Calculated properties

At the DFT-PBEsol level, tetragonal CaNiGeSi2 (#107) shows a volume of the unit cell (10 atoms) of 163.6 Å³. At the DFT-PBE level, orthorhombic TaNbN2 (#25) shows a volume of the unit cell of 43.82 Å³, a number of formula units Z of 1 and a volume per atom of 10.95 Å³. At the DFT-r2SCAN level, Cu3Au-type PtCu3 shows a unit cell volume of 50.13 Å³ and a number of atoms in the cell of 4. According to DFT (LDA), tetragonal yttrium orthovanadate (#141) has a conventional cell volume of 305.8 Å³, a number of atoms in the cell of 24 and a volume per atom of 12.74 Å³. According to HSE12, orthorhombic Sc2O (#70) has a unit cell volume of 369.6 Å³ and a number of formula units Z of 8. At the r2SCAN+U level, BaCoPtO4 (Pmc21) shows a unit-cell volume (28 atoms) of 359.8 Å³. At the SevenNet-0 (machine-learned potential) level, tetragonal Sb2CrO2Se3 (#139) shows a volume of the conventional unit cell (16 atoms) of 293.3 Å³. According to DFT-PBEsol, tetragonal CsRbCdZrO4 (#82) has a conventional cell volume (Z = 2) of 334.6 Å³. According to DFT-PBEsol, orthorhombic Ag2CuPb (#31) has a unit-cell volume (8 atoms) of 143.7 Å³ and a volume per atom of 17.96 Å³. According to RPBE, delafossite copper aluminum oxide (#166) has a unit-cell volume (hexagonal axes, Z = 3) of 126.1 Å³ and a volume per atom of 10.51 Å³. At the N12 level, monoclinic ordered Ga0.4Al0.6Sb0.8P0.2 (#8) shows a unit cell volume (20 atoms) of 532.0 Å³. At the rev-vdW-DF2 level, rhombohedral Cu2TeCl6 (#148) shows a volume of the conventional unit cell (hexagonal axes) of 644.1 Å³ and a number of atoms in the cell of 27. At the vdW-DF-C09 level, triclinic IFCl2 (#2) shows a cell volume V (Z = 2) of 193.2 Å³. According to DFT-PBEsol, cubic lithium (#225) has a volume of the conventional unit cell of 80.20 Å³ and a number of atoms in the cell of 4. According to r2SCAN+rVV10, defect chalcopyrite mercury gallium selenide (#82) has a conventional cell volume (14 atoms) of 358.0 Å³. According to DFT-PBE, cubic Li2LaPb (#225) has a volume of the conventional unit cell (Z = 4) of 362.6 Å³. According to revPBE+D3, chalcopyrite zinc silicon arsenide has a unit-cell volume of 334.9 Å³ and a number of atoms in the cell of 16. At the DFT-PBEsol level, tetragonal K3Na2AuO2Te (#115) shows a volume of the unit cell (Z = 1) of 237.9 Å³ and a volume per atom of 26.43 Å³. According to vdW-DF, hexagonal ordered BaZnSi0.5Sn0.5 (#187) has a cell volume V of 189.3 Å³ and a number of atoms in the cell of 6. At the r2SCAN+D3(BJ) level, monoclinic Ga4As3P (#8) shows a cell volume of 351.7 Å³, a number of formula units Z of 2 and a volume per atom of 21.98 Å³. At the DFT-PBEsol level, SnHfGe2O8 (P2) shows a unit-cell volume (Z = 1) of 127.5 Å³. According to DFT-PBE, Mo2Ni3Si Laves phase has a unit-cell volume (12 atoms) of 146.8 Å³ and a volume per atom of 12.23 Å³. At the DFT-PBEsol level, Rh3PbGe2 (P21/c) shows a cell volume (Z = 4) of 394.1 Å³ and a volume per atom of 16.42 Å³. According to DFT-PBEsol, monoclinic V7W2Mo2 (#12) has a conventional cell volume of 304.3 Å³ and a number of atoms in the cell of 22. According to PET-OMat-S (machine-learned potential), Sn9Ge3Si8 (C2) has a unit cell volume of 1105 Å³, a number of formula units Z of 2 and a volume per atom of 27.62 Å³. According to DFT-r2SCAN, Y2Ta2GeSi (P4mm) has a cell volume (6 atoms) of 125.5 Å³ and a volume per atom of 20.91 Å³. At the MACE-MPA-0 (machine-learned potential) level, trigonal Al2GaB3N3P3 (#157) shows a volume of the conventional unit cell (12 atoms) of 143.1 Å³. According to r2SCAN+rVV10, rhombohedral NiPtS2Cl2 (#166) has a unit cell volume (hexagonal axes, 18 atoms) of 358.7 Å³. At the DFT (LDA) level, monoclinic BaSrZnAsSb (#6) shows a unit cell volume of 307.8 Å³, a number of atoms in the cell of 10 and a volume per atom of 30.78 Å³. According to SevenNet-l3i5 (machine-learned potential), orthorhombic Pb3SnTi2O9 (#25) has a unit cell volume of 220.2 Å³, a number of formula units Z of 1 and a volume per atom of 14.68 Å³. According to DFT-PBEsol, monoclinic Ga2PSb (#8) has a unit-cell volume of 383.5 Å³ and a number of formula units Z of 4. According to PET-OMat-S (machine-learned potential), monoclinic Li2PbSnS2Se2 (#3) (remark: doubtful) has a cell volume V (Z = 2) of 394.5 Å³.